A (331)-oriented surface of LiMn2Zn intermetallic (space group F-43m) was studied in DFT-r2SCAN, where its surface energy equals 1.27 J/m2.
La incorporated on the Y sublattice in MgYCu2 intermetallic (space group Fm-3m) (site fraction 1/8) was studied in DFT-r2SCAN, where its density of states within about 0.4 eV of the Fermi level equals 0.624 states/eV per atom.
O incorporated on the P sublattice in palladium phosphide PdP2 (space group C2/c) (defect formation energy minimized over growth conditions) was studied in r²SCAN with HSE06 band edges, where its formation energy with Fermi level at valence band top (charge +1) equals 1.71 eV and its formation energy with Fermi level at valence band top (charge -1) equals 3.25 eV.
the thallium gallium fluoride TlGaF4 (space group P4/mmm) was studied in PET-MAD-S 1.6 (machine-learned potential), where its energy of formation equals -2.63 eV/atom.
Within DFT-r2SCAN, ZrIn3 intermetallic (space group I4/mmm) is found to have an electrons per atom (filled shells, Zr 4d) of 3.3, a band centre from the Fermi level (filled shells, Zr 4d) of -1.62 eV, an electrons per atom (filled shells, In 5s) of 1.1, a band centre from the Fermi level (filled shells, In 5s) of -5.53 eV, an electrons per atom (filled shells, In 5p) of 2.0 and a band centre from the Fermi level (filled shells, In 5p) of -3.23 eV.
Within GW (G₀W₀@PBE), the cesium zinc tin telluride Cs2ZnSnTe4 (space group I-42m) is found to have a calculated smallest direct gap of 2.412 eV.
Li incorporated on the Ca sublattice in monoclinic CaGa2O4 (Wyckoff site 4e at 0.46, 0.24, 0.15, growth conditions giving the lowest defect formation energy) was studied in r²SCAN with HSE06 band edges, where its formation energy with Fermi level in mid gap equals 1.61 eV.
the radium iron neptunium oxide Ra2FeNpO6 (space group I4/mmm) was studied in r²SCAN+U shifted to the HSE06 gap, where its calculated onset above band gap equals 0.65 eV, its onset of direct absorption at 10 per μm equals 3.57 eV, its direct absorption at 589 nm equals 0.00 per μm and its efficiency of an ideal solar cell 0.5 μm thick by direct absorption equals 7.7 %.